Simulation summary

orthorhombic Ba3Ni2Sn7 (Cmmm) / r²SCAN / reflectance at a wavelength of 450 nm: 57 % / reflectance at a wavelength of 550 nm: 50 % / reflectance at a wavelength of 633 nm: 50 % / reflectance at a wavelength of 650 nm: 51 %
tetragonal F6FeMn2 (P4_2/mnm) / r²SCAN+U shifted to the HSE06 gap / n(E ⊥ c) at 589 nm: 1.53 / refractive index along the c axis at 589 nm: 1.55
monoclinic B2BaO5Zn (C2) / r²SCAN / energy above the convex hull: 9 meV per atom / cohesion energy: 5.96 eV/atom / D_calc: 4.27 g/cm³
orthorhombic Ca2LaPb3Pt2Rh (Amm2) / r²SCAN / Fermi-level density of states: 0.63 per eV per atom
triclinic Ag2F6NiPd (P-1) / r²SCAN+U shifted to the HSE06 gap / RI (long-wavelength limit): 1.79 / ε_∞: 3.21 / refractive index at a wavelength of 589 nm: 1.84 / optical anisotropy Δn in the long-wavelength limit: 0.066 / birefringence value (Δn) at λ = 589 nm: 0.086 / V-number: 18
orthorhombic GeSiTi (Cmcm), double counting: fixed, bands: pbesol, kelvin: 600 / PBEsol+DMFT at 600 K with a fixed double counting, paramagnetic / E_g (DMFT, paramagnetic): 0.0 eV / effective mass enhancement from dynamical mean-field theory: 1.13 / linear specific-heat coefficient γ (DMFT, per f.u.): 2.4 mJ/(mol K²) / DMFT long-time local moment along one axis in the paramagnetic state, maximum over sites: 0.00 μ_B / maximum root-mean-square z component of the instantaneous local moment in DMFT: 1.64 μ_B
tetragonal Cu2GeMgSe4 (I-4) / GGA-PBEsol / softest optical mode frequency at q = 0 (negative if unstable): 56.30 cm-1
trigonal CSi2Sn5 (P3m1), pressurized to 2 GPa / HSE / softest optical mode frequency at q = 0 (negative if unstable): 32.91 cm-1
cubic Ni4ScZn (331) surface (F-43m), NSP calculation / RPBE / surface formation energy: 1.73 J/m2
triclinic Ca3Fe4O24V6 (P-1) / r²SCAN+U / energy above the convex hull: 14 meV per atom / D_calc: 3.46 g/cm³
tetragonal Ni4PdSc5 (P4/mmm) / r²SCAN / incompressibility: 118 GPa
ZnV2S6 (C2/m) / MS0 / calculated electronic band gap: 0.00 eV